DFT results

When ordered In0.8Ga0.2N [Cmc21] is calculated with r²SCAN+rVV10, the volume of the conventional unit cell (40 atoms) is 580.8 Å³. When bismuth copper selenium oxide [P4/nmm] is calculated with PBE+D3, the volume of the conventional unit cell (8 atoms) is 136.1 Å³ and the volume per atom is 17.01 Å³. When V3NiO [Cmcm] is calculated with DFT-r2SCAN, the unit cell volume (Z = 4) is 226.2 Å³. We ran DFT-PBEsol on ordered Cs0.75Na0.25S [Immm] and found that its unit cell volume (16 atoms) is 538.0 Å³. We ran DFT-PBEsol on Ga3PSb2 [P3m1] and found that its cell volume (6 atoms) is 153.8 Å³. We ran PET-MAD-S 1.6+D3(BJ) (machine-learned potential) on scandium oxide chloride [C2/m] and found that its unit cell volume (Z = 8) is 429.3 Å³. We ran DFT-r2SCAN on K3NbO8 [I-42m] and found that its cell volume is 360.1 Å³ and its number of atoms in the cell is 24. When Ba2HfZrO6 [P4/mmm] is calculated with DFT-r2SCAN, the conventional cell volume (10 atoms) is 146.6 Å³. We ran DFT-r2SCAN on CaO2 [P21/c] and found that its conventional cell volume is 149.6 Å³ and its number of formula units Z is 4. We ran DFT-PBEsol on BaGeBi2 [Cmcm] and found that its unit-cell volume is 492.4 Å³ and its number of atoms in the cell is 16. We ran DFT-r2SCAN on Dy5Rh6Sn18 [F-43m] and found that its volume of the conventional unit cell (116 atoms) is 2698 Å³. When C14H7ClN4O5 [P-1] is calculated with r²SCAN+rVV10, the unit cell volume is 648.5 Å³ and the number of formula units Z is 2. We ran r²SCAN+rVV10 on La2ON [R-3m] and found that its unit cell volume (hexagonal axes, Z = 3) is 211.2 Å³. We ran DFT-r2SCAN on SiGeP2O [P21] and found that its unit-cell volume is 191.7 Å³, its number of atoms in the cell is 10 and its volume per atom is 19.17 Å³. When GaAlN2 [R3m] is calculated with DFT-PBEsol, the volume of the unit cell (hexagonal axes, 24 atoms) is 262.2 Å³ and the volume per atom is 10.92 Å³. We ran DFT-HSE06 on trigonal trimagnesium diantimonide and found that its unit cell volume (Z = 1) is 130.7 Å³.